Simulation summary

C1 Ca2 P2 Y2 [P-6m2, No. 187] was studied in PET-MAD-S 1.6 (machine-learned potential), where its unit-cell volume equals 173.0 Å³ and its number of atoms in the cell equals 7.

Within DFT (r2SCAN), CaAgAuGa2 [Imm2] is found to have a unit-cell volume (10 atoms) of 205.3 Å³.